First-principles data

PBEsol predicts that trigonal ordered In0.5Ga0.5P0.25Sb0.75 in P3m1, #156 (pressurized to 6 GPa) has a calculated band gap of 0.0 eV.
r2SCAN predicts that triclinic SrNaP3O9 in P-1, #2 (300 K) has a lattice thermal conductivity within one 100 nm grain (a) of 2.3 W/(m K), a lattice thermal conductivity within one 100 nm grain (b) of 1.1 W/(m K) and a lattice thermal conductivity within one 100 nm grain (c) of 1.1 W/(m K).
r2SCAN+rVV10 predicts that monoclinic LaBaAs2S6 in P21/c, #14 has an elastic constant (C11) of 50.5 GPa, an elastic constant (C12) of 15.8 GPa, an elastic constant (C13) of 26.8 GPa, an elastic constant (C22) of 54.6 GPa, an elastic constant (C23) of 33.1 GPa and an elastic constant (C33) of 75.1 GPa.
r2SCAN+U+rVV10 gives trigonal NiMg2I6 in P-31m, #162 a quadrupole coupling size (Ni) of 0.486 MHz, a highest NQR line (Ni) of 0.243 MHz, a field gradient Vzz (I) of 11.8 ×10²¹ V/m², a field gradient's asymmetry (I) of 0.42, a quadrupole coupling size (I) of 196 MHz and a highest NQR line (I) of 56.9 MHz.
r2SCAN+rVV10 shifted to the HSE06 gap gives tetragonal YRbTe4 in P4/nbm, #125 a refractive index at 589 nm (across c) of 4.66 and a refractive index at 589 nm (along c) of 2.62.
HSE06 predicts that monoclinic Al2CuAu6 in C2/m, #12 has a density of states within about 0.2 eV of the Fermi level of 0.223 states/eV per atom.
r2SCAN predicts that tetragonal Bi2Sc2Na2O in I4/mmm, #139 has a calculated band gap of 0.0 eV.
r2SCAN+rVV10 gives Sc2CuAl in Fm-3m a volume of 18 Å³/atom.
GFN1-xTB (tight binding) gives rhombohedral Ge3Sn4 in R3m, #160 a volume of 29 Å³/atom.
r2SCAN predicts that the (210) surface of Zn4NiS5 in I-4 (remark: on (210), next to Ni and S) has a barrier to splitting gaseous H2 in r2SCAN of 1.16 eV, a barrier to splitting adsorbed H2 in r2SCAN of 1.22 eV, a transition-state energy for splitting H2 in r2SCAN of 1.16 eV and an energy of H2's fragments side by side in r2SCAN of 0.85 eV.
r2SCAN gives Y2NiSi in Amm2 a reflectance (450 nm) of 43 %, a reflectance (550 nm) of 56 %, a reflectance (633 nm) of 54 % and a reflectance (650 nm) of 54 %.
r2SCAN gives hexagonal Nb4GeB2As in P-6m2, #187 a states at the Fermi level per eV per atom of its element (Nb 4d) of 0.59, a states at the Fermi level per eV per atom of its element (Ge 4s) of 0.015, a states at the Fermi level per eV per atom of its element (Ge 4p) of 0.34, a states at the Fermi level per eV per atom of its element (B 2p) of 0.078, a states at the Fermi level per eV per atom of its element (As 4s) of 0.009 and a states at the Fermi level per eV per atom of its element (As 4p) of 0.091.
r2SCAN predicts that tetragonal VMgAgO4 in I-4, #82 (remark: signs depend on the cell's orientation) has a piezoelectric stress coefficient (e14) of -0.15 C/m², a piezoelectric stress coefficient (e15) of 0.01 C/m², a piezoelectric stress coefficient (e31) of 0.13 C/m² and a piezoelectric stress coefficient (e36) of -0.30 C/m².
r2SCAN with HSE06 band edges predicts that a C_O center in tetragonal calcium chromate (CaCrO4) in I41/amd, #141 (remark: further charges may be stable) has a unpaired electrons (charge +4) of 0.00, a unpaired electrons (charge +2) of 0.00 and a unpaired electrons (charge +1) of 1.
r2SCAN gives EuThF6 in Cmme a mean Bader charge (Eu) of 1.75 e, a mean Bader charge (Th) of 3.03 e and a mean Bader charge (F) of -0.80 e.
r2SCAN predicts that tetragonal Sn4ZnMn in I4/mcm, #140 has a mean Bader charge (Mn) of 0.32 e, a mean Bader charge (Zn) of 0.01 e and a mean Bader charge (Sn) of -0.08 e.
HSE06 predicts that orthorhombic SnBa2TeS5 in Cmc21, #36 has a calculated band gap of 0.0 eV.
r2SCAN predicts that La2YNi2 in P4/mbm has a unscreened plasma energy of free electrons of 2.81 eV, a least unscreened plasma energy over polarisations of 2.56 eV, a lowest plasmon of 11.09 eV, a plasmonic quality −ε1/ε2 at 633 nm of 0.34, a sunlight absorbed by an opaque piece of 36 % and a daylight through a 10 nm film of 21 %.
r2SCAN+rVV10 predicts that amorphous Ge22Te46Se32 (remark: a learned potential made the glass) has a density of 4.965 g/cm³, a Young's modulus of 18.320 GPa, a mean coordination of 2.487, a mean bond length of 2.557 Å and a formation energy of -0.043 eV/atom.
r2SCAN gives tetragonal IrNi3La2Si4 in P4mm, #99 a bulk modulus of 138 GPa.
r2SCAN predicts that tetragonal dimolybdenum boride has a percent change of axes for 1 percent of volume (a) of 0.33 and a percent change of axes for 1 percent of volume (c) of 0.34.
r2SCAN+SOC predicts that Sr4As2O in I4/mmm has a undoped conductivity over relaxation time (a, 900 K) of 0.00093 ×10¹⁸ per Ω m s and a undoped conductivity over relaxation time (c, 900 K) of 0.00028 ×10¹⁸ per Ω m s.
RPA, on RPBE's structures gives an orthorhombic AlZr3O(001) slab in Cmcm, #63 an adsorption energy of CO in the RPA of -2.63 eV.
MACE-MPA-0 (machine-learned potential) predicts that a neutral C vacancy (next to 3 Mo and 3 Ti) in Ti2ZrMoC4 in R3m (32-atom cell, from the pure elements) has a defect formation energy of -0.4 eV.
r2SCAN shifted to the HSE06 gap gives trigonal ZrLaSbO6 in P312, #149 an onset of direct absorption at 1 per μm of 5.56 eV, a calculated onset above band gap of 0.48 eV, an onset of direct absorption at 10 per μm of 5.95 eV, a direct absorption at 589 nm of 0.00 per μm and an efficiency of an ideal solar cell 0.5 μm thick by direct absorption of 0.0 %.
HSE06 predicts that monoclinic Ba2TeO5 in C2/c, #15 has a calculated band gap of 4.3 eV.
r2SCAN gives tetragonal Mo5Nb4Hf in P4/mmm, #123 a colour CIELAB (L*) of 79, a colour CIELAB (a*) of 2, a colour CIELAB (b*) of 2 and a colour CIELAB (C*) of 3.
r2SCAN with HSE06 band edges predicts that Al on Mg's site in Sr2MgTeO6 in C2/m (in the growth that favours it most) has a formation energy with Fermi level in mid gap of 0.19 eV.
r2SCAN gives trigonal Al2BaC2 in P-3m1, #164 a volume of 15 Å³/atom.
r2SCAN+D3(BJ) predicts that rhombohedral AlNb2C in R-3m, #166 has a volume of 15 Å³/atom.
r2SCAN gives monoclinic Y6GeSi2S3 in C2/m, #12 a plasma frequency of 2.35 eV, a rms Fermi velocity of 5.17 ×10⁵ m/s, a resistivity times mean free path of 48.7 ×10⁻¹⁶ Ω m², a lowest plasma frequency of 2.02 eV, a highest plasma frequency of 2.58 eV and a resistivity times mean free path along best axis of 40.8 ×10⁻¹⁶ Ω m².
r2SCAN+rVV10 shifted to the HSE06 gap predicts that orthorhombic ZrI2Cl in Amm2, #38 has a refractive index at long wavelengths of 2.87, an electronic permittivity of 8.24, a birefringence at long wavelengths of 1.760, a birefringence at 589 nm of 1.527, an onset of direct absorption at 1 per μm of 0.95 eV and a calculated onset above band gap of 0.20 eV.